Simulation summary

Task: estimate the r²SCAN result for Nb₂MoWPt₂Al₁₀ (Fmm2).
Answer: volume of the unit cell (64 atoms) 977.3 Å³

Task: estimate the r²SCAN+D3 result for corundum-type divanadium trioxide.
Answer: volume of the conventional unit cell (hexagonal axes, Z = 6) 294.0 Å³